Calculated properties

Compound; Space group; System; Theory; Remark; Result
La3Pt7Au2; R-3m; -; DFT-r2SCAN; -; volume per atom 19.8 Å³/atom
MnIn2OsO8; Cmmm; -; r²SCAN+U; -; "E_hull 77 meV atom⁻¹; density 6.98 g/cm³; DFT+SOC formation energy -1.594 eV/atom"
LiSr2NH2; Pnma; p-type transport; r²SCAN+SOC; The holes are so heavy that they may hop rather than move in bands, which the calculation assumes; "Seebeck coefficient (1e+18 cm⁻³ doping, 600 K) 865 uV/K; Seebeck coefficient (1e+19 cm⁻³ doping, 600 K) 666 uV/K; Seebeck coefficient (1e+20 cm⁻³ doping, 600 K) 468 uV/K; Seebeck coefficient (1e+21 cm⁻³ doping, 600 K) 267 uV/K"
LaRhSb2; P4/nmm; -; r²SCAN+D3(BJ); -; density of states within about 0.2 eV of the Fermi energy 0.697 states/eV per atom